compound  symmetry  functional  result
IrMg4Pt2  R-3m, #166  r2SCAN meta-GGA  nearest neighbours (Mg–Pt) 2.65 Å; nearest neighbours (Mg–Ir) 2.68 Å
FrPt2Te3  R-3m, #166  r2SCAN+rVV10  nearest neighbours (Pt–Te) 2.62 Å; nearest neighbours (Fr–Pt) 3.59 Å
Ga3Ni4Zn  P4/mmm, #123  r2SCAN meta-GGA  nearest neighbours (Ni–Ga) 2.47 Å; nearest neighbours (Ni–Zn) 2.50 Å
Ca6In2N  Fm-3m, #225  r2SCAN meta-GGA  nearest neighbours (Ca–N) 2.38 Å; nearest neighbours (Ca–In) 3.55 Å